{"formula": "MgTiF₆", "sg": "Fm-3m, #225", "xc": "TM", "unit cell volume (32 atoms) [Å³]": 455.6, "volume per atom [Å³]": 14.24}
{"formula": "PbAsO3", "sg": "Fm-3m", "xc": "DFT-PBEsol", "conventional cell volume (40 atoms) [Å³]": 494.9, "volume per atom [Å³]": 12.37}
{"formula": "SnHf₂SiO₈", "sg": "Immm, #71", "xc": "TM", "unit cell volume [Å³]": 269.2, "number of atoms in the cell": 24, "volume per atom [Å³]": 11.22}
{"formula": "Zr₂VN₃", "sg": "P-6m2, #187", "xc": "DFT-PBE", "conventional cell volume [Å³]": 67.10, "number of atoms in the cell": 6}
{"formula": "Cs₂Cu₃VF₁₂", "sg": "Cm, #8", "xc": "r2SCAN+U", "volume of the conventional unit cell (36 atoms) [Å³]": 568.1}
{"formula": "Sr₂SO₅", "sg": "C2, #5", "xc": "SevenNet-0 (machine-learned potential)", "cell volume V (Z = 2) [Å³]": 246.3}
{"formula": "Cu₂CdSiS₂Te₂", "sg": "C2, #5", "xc": "DFT (r2SCAN)", "volume of the conventional unit cell (Z = 2) [Å³]": 371.8}
{"formula": "Ca3Ir3Si8", "sg": "F-43m", "xc": "DFT (r2SCAN)", "cell volume (112 atoms) [Å³]": 1973}
{"formula": "BaAg₂ZnSn", "sg": "Imm2, #44", "xc": "DFT (r2SCAN)", "unit cell volume (Z = 2) [Å³]": 248.8}
{"formula": "CdHg4Te5", "sg": "Imm2", "xc": "Stillinger-Weber (force field)", "volume of the unit cell (20 atoms) [Å³]": 675.1}
{"formula": "K₂MgGeS₄", "sg": "I-42m, #121", "xc": "PET-MAD-S 1.6 (machine-learned potential)", "conventional cell volume (Z = 2) [Å³]": 383.2}
{"formula": "Pt₃Li", "sg": "R-3m, #166", "xc": "vdW-DF3-opt1", "unit cell volume (hexagonal axes, Z = 3) [Å³]": 170.5, "volume per atom [Å³]": 14.21}
{"formula": "GeSi₄", "sg": "C2, #5", "xc": "GFN1-xTB (tight binding)", "unit cell volume [Å³]": 448.9, "number of formula units Z": 4}
{"formula": "VNbC₂", "sg": "P-6m2, #187", "xc": "DFT (r2SCAN)", "cell volume V [Å³]": 40.34, "number of atoms in the cell": 4}
{"formula": "MgZn₃O₄", "sg": "Pm, #6", "xc": "DFT (r2SCAN)", "volume of the unit cell (16 atoms) [Å³]": 189.4, "volume per atom [Å³]": 11.84}
{"formula": "fcc Pb", "xc": "DFT-PBEsol", "cell volume (4 atoms) [Å³]": 120.4}
{"formula": "Ti₂VMoN₂", "sg": "Imm2, #44", "xc": "DFT-PBEsol", "volume of the unit cell (12 atoms) [Å³]": 140.3}
{"formula": "WMoSSe3", "sg": "P3m1", "xc": "rev-vdW-DF2", "unit cell volume (6 atoms) [Å³]": 119.1}
{"formula": "PtRh", "sg": "P-6m2, #187", "xc": "optB88-vdW", "unit cell volume (Z = 1) [Å³]": 30.19}
{"formula": "La₂HgF₈", "sg": "Immm, #71", "xc": "DFT (r2SCAN)", "unit cell volume (22 atoms) [Å³]": 287.1}
{"formula": "BaWSe₄", "sg": "I4₁/amd, #141", "xc": "DFT (r2SCAN)", "cell volume V [Å³]": 877.4, "number of atoms in the cell": 24}
{"formula": "cubic Laves phase EuRh₂", "xc": "DFT (r2SCAN)", "volume of the conventional unit cell [Å³]": 437.3, "number of formula units Z": 8}
{"formula": "GaB₂N₂P", "sg": "P3m1, #156", "xc": "DFT (LDA)", "volume of the conventional unit cell [Å³]": 56.63, "number of atoms in the cell": 6}
{"formula": "Ag₃BO₃-II", "xc": "DFT (r2SCAN)", "unit cell volume (hexagonal axes, Z = 6) [Å³]": 604.0, "volume per atom [Å³]": 14.38}
{"formula": "Ta₂NbN₃", "sg": "P-6, #174", "xc": "DFT (r2SCAN)", "volume of the conventional unit cell [Å³]": 68.46, "number of atoms in the cell": 6}
{"formula": "TaWSe4", "sg": "P-6m2", "xc": "rev-vdW-DF2", "cell volume V [Å³]": 128.0, "number of atoms in the cell": 6, "volume per atom [Å³]": 21.33}
{"formula": "FePdF5", "sg": "C2/m", "xc": "r2SCAN+U", "unit cell volume [Å³]": 428.4, "number of atoms in the cell": 28, "volume per atom [Å³]": 15.30}
{"formula": "ZnGeTe₂", "sg": "R3m, #160", "xc": "r2SCAN+rVV10", "volume of the conventional unit cell (hexagonal axes) [Å³]": 344.6, "number of formula units Z": 3, "volume per atom [Å³]": 28.71}
{"formula": "C28H14Cl2N4", "sg": "P-1", "xc": "r2SCAN+D3(BJ)", "volume of the unit cell [Å³]": 509.3, "number of atoms in the cell": 48}
{"formula": "Pr2Mg7Bi6", "sg": "P3m1", "xc": "DFT (r2SCAN)", "volume of the conventional unit cell [Å³]": 448.2, "number of atoms in the cell": 15}
{"formula": "CuZn2Al", "sg": "Pmmn", "xc": "r2SCAN+rVV10", "unit cell volume (8 atoms) [Å³]": 107.4}
{"formula": "HfNiGe", "sg": "Pnma, #62", "xc": "DFT-PBE", "cell volume (12 atoms) [Å³]": 185.8, "volume per atom [Å³]": 15.48}